Simulation summary

With MACE-MPA-0 (machine-learned potential), we obtain for ordered Ge0.75Sn0.25 (P3m1, #156) a unit cell volume (4 atoms) of 105.2 Å³. Calculations on LaRu3SiB (P-6m2, #187) with DFT-r2SCAN yield a conventional cell volume of 90.84 Å³ and a number of atoms in the cell of 6. Calculations on beta-Ge3N4 (P63/m) with DFT-PBE yield a cell volume V (14 atoms) of 180.2 Å³ and a volume per atom of 12.87 Å³. Calculations on LiCuSc2S4 (C2/m) with DFT-r2SCAN yield a unit-cell volume of 276.3 Å³ and a number of formula units Z of 2. Calculations on Ba2Zn2SiAl (P-6m2, #187) with DFT-r2SCAN yield a conventional cell volume (6 atoms) of 170.6 Å³ and a volume per atom of 28.43 Å³. Calculations on defect chalcopyrite ZnGa2S4 with revPBE yield a conventional cell volume of 313.9 Å³, a number of atoms in the cell of 14 and a volume per atom of 22.42 Å³. Calculations on AuSe2NbO7 (Cmcm) with r²SCAN+D3(BJ) yield a unit cell volume (Z = 4) of 611.1 Å³. With DFT-r2SCAN, we obtain for Na3Y2Rh9O18 (C2/m) a cell volume (64 atoms) of 753.3 Å³. Calculations on SrCoS2O8 (C2/m, #12) with DFT-PBEsol yield a unit cell volume of 309.7 Å³ and a number of atoms in the cell of 24. With DFT (LDA), we obtain for the calcium aluminum nitride Ca2AlN4 (I4/mmm, #139) a cell volume (14 atoms) of 167.2 Å³. Calculations on the scandium gallium aluminum nitride Sc2GaAl3N6 (Cm, #8) with PET-OMAD-S (machine-learned potential) yield a unit cell volume of 229.1 Å³ and a number of atoms in the cell of 24. With PET-OMAD-S (machine-learned potential), we obtain for ordered Si0.5Ge0.5 (I-4m2, #119) a unit cell volume of 255.2 Å³, a number of atoms in the cell of 12 and a volume per atom of 21.27 Å³. Calculations on Ag2CdTiSSe3 (Amm2, #38) with DFT-PBEsol yield a cell volume (32 atoms) of 795.9 Å³. Calculations on the yttrium aluminum indium oxide Y2AlInO6 (P2_1/c, #14) with MACE-MPA-0+D3(BJ) (machine-learned potential) yield a unit cell volume of 233.7 Å³ and a number of atoms in the cell of 20. With DFT-r2SCAN, we obtain for Ti4TaCu5 (P4/mmm) a unit cell volume of 142.2 Å³ and a number of atoms in the cell of 10. Calculations on La6In8GaGe (I4/m) with DFT-PBEsol yield a unit cell volume of 878.6 Å³ and a number of formula units Z of 2. With PET-MAD-S 1.6 (machine-learned potential), we obtain for SnAg2SbBi2 (Cm, #8) (remark: doubtful: it relaxed to a cell whose proportions differ from the given one's by over 8%) a cell volume V of 331.9 Å³ and a number of atoms in the cell of 12. With PET-OMat-S+D3(BJ) (machine-learned potential), we obtain for C20H10N4O2 (P-1) a unit cell volume (Z = 1) of 355.2 Å³. Calculations on MgGeP2 (Pna21) with DFT-PBEsol yield a cell volume V of 352.3 Å³, a number of atoms in the cell of 16 and a volume per atom of 22.02 Å³. With optB88-vdW, we obtain for Na2CdGe2Se6 (Cc, #9) a unit-cell volume (44 atoms) of 1228 Å³. Calculations on the titanium niobium molybdenum carbide Ti6NbMoC4 (R3m, #160) with SevenNet-l3i5 (machine-learned potential) yield a unit cell volume (hexagonal axes) of 475.8 Å³ and a number of atoms in the cell of 36. Calculations on Mg2Ni6B (Fm-3m) with DFT-PBEsol yield a volume of the conventional unit cell of 400.3 Å³ and a number of atoms in the cell of 36. Calculations on CaSn2P2 (P63/mmc) with DFT-r2SCAN yield a unit cell volume of 299.2 Å³ and a number of formula units Z of 2. With DFT (LDA), we obtain for hexagonal close-packed Y a unit cell volume (2 atoms) of 59.74 Å³.